Calculated properties

Crystal	Space group	Method	Result
nickel stannate	R-3	HSE06	unit cell volume (hexagonal axes) 333.0 Å³; number of atoms in the cell 30; volume per atom 11.10 Å³
Ni2Y2Te	P-6m2	PBEsol	cell volume V 107.3 Å³; number of atoms in the cell 5
Rb5Cl4I	C2/m	PET-OMat-S (machine-learned potential)	unit cell volume 808.8 Å³; number of atoms in the cell 20
LaNa2RbCl6	R3	r²SCAN+rVV10	unit cell volume (hexagonal axes, 30 atoms) 871.8 Å³; volume per atom 29.06 Å³
Ga4CaSr5As8	C2	r²SCAN+D3(BJ)	unit cell volume 936.9 Å³; number of formula units Z 2
Na3Au2Br	P4/mmm	PBEsol	conventional cell volume (6 atoms) 131.4 Å³; volume per atom 21.90 Å³
Er7Ni2Te2	Imm2	r²SCAN+rVV10	cell volume V 551.8 Å³; number of atoms in the cell 22; volume per atom 25.08 Å³
RuNi4Ca2Ge3	P-4m2	r²SCAN	unit-cell volume 159.6 Å³; number of formula units Z 1
Ru2GeSi	P4/mmm	PBEsol	unit cell volume 51.64 Å³; number of formula units Z 1
CaMn2O4	Fdd2	r²SCAN+U	unit cell volume 667.5 Å³; number of atoms in the cell 56; volume per atom 11.92 Å³
beta-WB	Cmcm	r²SCAN	unit-cell volume (8 atoms) 82.76 Å³
tantalum ditelluride	R3m	LDA	volume of the conventional unit cell (hexagonal axes) 228.5 Å³; number of formula units Z 3
Ca2V2O9	C2/c	r²SCAN	cell volume (52 atoms) 781.6 Å³; volume per atom 15.03 Å³
TiSnC2	R-3m	SevenNet-l3i5 (machine-learned potential)	cell volume V (hexagonal axes, Z = 3) 140.9 Å³
AlRhRuNb	P4mm	PBEsol	conventional cell volume (4 atoms) 57.32 Å³
MoWRh4Cu2	Cmmm	r²SCAN	unit-cell volume 217.9 Å³; number of formula units Z 2
orthorhombic cesium lead tribromide	-	r²SCAN	conventional cell volume (Z = 4) 769.4 Å³
La2N2S	C2/c	HSE06	cell volume V 378.2 Å³; number of formula units Z 4
SnMgBaS4	Fdd2	r²SCAN+rVV10	unit cell volume (224 atoms) 6115 Å³
Pb2Si2GeC3	Amm2	PBEsol	unit-cell volume (Z = 2) 267.5 Å³
Bi5Y3O12	I-43m	r²SCAN	unit-cell volume (80 atoms) 1327 Å³
Ga2Ti2N	P-3m1	r²SCAN	cell volume V (30 atoms) 420.6 Å³
SnGe	P63mc	GFN1-xTB (tight binding)	unit-cell volume (4 atoms) 113.1 Å³
dimanganese boride	P4/mmm	r²SCAN	volume of the unit cell 35.73 Å³; number of atoms in the cell 3
ruthenium monoboride	P-6m2	HSE06	cell volume V (2 atoms) 19.72 Å³; volume per atom 9.859 Å³
Bi2Pb2O4Te	I4/mmm	r²SCAN	unit cell volume (Z = 2) 372.6 Å³
HfMoN2	P-6m2	PBEsol	unit cell volume (4 atoms) 42.82 Å³
BiPS4	Ibca	r²SCAN0	volume of the unit cell 2378 Å³; number of formula units Z 16
AgPd2Mn	I4/mmm	r²SCAN	unit cell volume (Z = 2) 124.1 Å³; volume per atom 15.51 Å³
lambda-manganese dioxide	-	HSE06	unit cell volume 515.0 Å³; number of atoms in the cell 48
Pd2TiLi	Fm-3m	PET-OMAD-S (machine-learned potential)	unit cell volume (16 atoms) 224.8 Å³; volume per atom 14.05 Å³
InGaAl2SbAs3	Cm	PBEsol	unit cell volume 408.8 Å³; number of formula units Z 2; volume per atom 25.55 Å³